DFT results

trigonal Cd2AsBr (P3m1) by r²SCAN+rVV10 → unit cell volume 122.5 Å³, number of atoms in the cell 4, volume per atom 30.63 Å³
SnZnTeSe (R3m) by LDA → unit cell volume (hexagonal axes) 638.9 Å³, number of formula units Z 6
orthorhombic NbV5Mo6 (Immm) by r²SCAN → unit cell volume 352.6 Å³, number of atoms in the cell 24
MgHf(BO3)2 (R-3) by r²SCAN → unit cell volume (hexagonal axes, Z = 3) 294.0 Å³, volume per atom 9.800 Å³
tetragonal TiTaN2 (I41/amd) by GGA-PBE → unit cell volume (16 atoms) 163.3 Å³
AlIn3NPAs2 (Pmm2) by r²SCAN → unit cell volume (8 atoms) 181.8 Å³
monoclinic RbPb2CeCl8 (P2/m) by r²SCAN+U → unit cell volume (12 atoms) 409.8 Å³, volume per atom 34.15 Å³
tetragonal WAl3 (I4/mmm) by PET-OMAD-S (machine-learned potential) → unit cell volume (8 atoms) 119.1 Å³, volume per atom 14.89 Å³